crystal; symmetry; case; functional; remark; result
amorphous 86GeO2–14TiO2 (mol%); -; -; r²SCAN+rVV10; a learned potential made the glass; "harmonic phonon specific heat at 100 K 0.229 kJ/(kg K); harmonic phonon specific heat at 150 K 0.329 kJ/(kg K); harmonic phonon specific heat at 200 K 0.408 kJ/(kg K); harmonic phonon specific heat at 250 K 0.470 kJ/(kg K); harmonic phonon specific heat at 300 K 0.520 kJ/(kg K); harmonic phonon specific heat at 400 K 0.589 kJ/(kg K)"
YFeW2O8; P-1; at 600 K; r²SCAN+U; -; "lattice thermal conductivity 1.7 W m⁻¹ K⁻¹; lattice thermal conductivity κl in the absence of isotopic disorder 1.7 W m⁻¹ K⁻¹; lattice thermal conductivity at a grain size of 100 nm 1.6 W m⁻¹ K⁻¹; lattice thermal diffusivity (D_lat) 0.54 mm²/s; CV per unit volume 3.17 MJ/(m³ K); anharmonic linewidth/frequency (heat-capacity-weighted, %) 5.2"